First-principles data

Q: What does r2SCAN meta-GGA give for the 119Sn Mössbauer effect in tetragonal BaMg2Sn2 in P4/nmm, No. 129?
A: The average isomer shift relative to CaSnO3 or SnO2 is 1.94 mm/s.

Q: What does r2SCAN meta-GGA give for the 119Sn Mössbauer effect in triclinic Sr2MgZn2Sn2(PO4)4 in P1, No. 1?
A: The average isomer shift relative to CaSnO3 or SnO2 is 2.77 mm/s.

Task: estimate the r2SCAN meta-GGA result for the 119Sn Mössbauer effect in rhombohedral ErNb6Sn5 in R-3m, No. 166.
Answer: average isomer shift relative to CaSnO3 or SnO2 1.73 mm/s

Q: What does r2SCAN meta-GGA give for the 119Sn Mössbauer spectrum of Pt12InSn3 in P4/mmm?
A: The average isomer shift relative to CaSnO3 or SnO2 is 1.42 mm/s.